DFT results

When SrI2·2H2O [C2/c] is calculated with r2SCAN, the heat of formation is -1.38 eV per atom. When SrI2(H2O)2 (phase not stated) is measured, the formation enthalpy is -282.8 kcal/mol, or -1.363 eV/atom (single crystal, 298 K).
We ran r2SCAN+U on LaCo2AlO5 [P4/n] and found that its heat of formation is -2.41 eV per atom.
When YbNi2As2 [I4/mmm] is calculated with PET-OMat-S (machine-learned potential), the heat of formation is -0.71 eV per atom.
We ran r2SCAN+D4 on AuSbS [Pca2_1] and found that its heat of formation is -0.15 eV per atom.